Computed values

r2SCAN, against HSE06's band edges gives a substitutional calcium impurity at the yttrium site in Ba₃Y₄O₉ (#146) a defect's donor level, below the conduction-band bottom of 4.38 eV, a dopant acceptor level above the valence-band top of 0.80 eV and a defect's deepest level, from the nearer band edge of 0.80 eV.
r2SCAN, against HSE06's band edges gives interstitial H in Sm6Ge2RuS14 (P21) (remark: 4f levels left out) a defect's donor level, below the conduction-band bottom of 1.07 eV, a defect's deepest level, from the nearer band edge of 1.07 eV, a defect's acceptor level, above the valence-band top of 1.16 eV and a formation energy of interstitial H⁺ at the valence-band top of 0.41 eV.
r2SCAN, against HSE06's band edges gives a substitutional boron impurity at the silicon site in GeSiS₄ (#82) a defect's donor level, below the conduction-band bottom of 2.76 eV, a defect's deepest level, from the nearer band edge of 1.00 eV and a defect's acceptor level, above the valence-band top of 1.00 eV.
a hydrogen-like model (on r2SCAN's band mass) gives an aluminum interstitial in Be₂SnSiP₄ (#82) (remark: a hydrogen-like estimate) a defect's donor level, below the conduction-band bottom of 0.04 eV.
r2SCAN, against HSE06's band edges predicts that a hydrogen interstitial in LaAl₃O₆ (#15) has a defect's donor level, below the conduction-band bottom of 1.70 eV, a defect's acceptor level, above the valence-band top of 4.00 eV, a defect's deepest level, from the nearer band edge of 1.70 eV and a formation energy of interstitial H⁺ at the valence-band top, from H2 gas of -2.54 eV.
r2SCAN+rVV10, against HSE06's band edges gives a hydrogen interstitial in Na₃Li₃Sb₂ (#156) a defect's donor level, below the conduction-band bottom of 1.08 eV, a defect's acceptor level, above the valence-band top of 0.36 eV, a defect's deepest level, from the nearer band edge of 0.36 eV and a formation energy of interstitial H⁺ at the valence-band top of 0.96 eV.
r2SCAN+rVV10, against HSE06's band edges gives a nitrogen interstitial in HgCd₂Te₃ (#9) a defect's donor level, below the conduction-band bottom of 1.00 eV and a defect's deepest level, from the nearer band edge of 0.01 eV.